Calculated properties

(0001) rhombohedral bismuth triselenide surface (R3̄m), top layer Se, then Bi by r2SCAN+rVV10 → cleavage energy 18.7 meV/Å^2, azimuthally averaged tensile surface stress 0.2 N/m
YWN₃ (C2/c), hydrogen interstitial (Hᵢ) by r2SCAN with HSE06 band edges → photoluminescence linewidth at 300 K for recombination of a valence-band hole with the defect in charge state 0 0.43 eV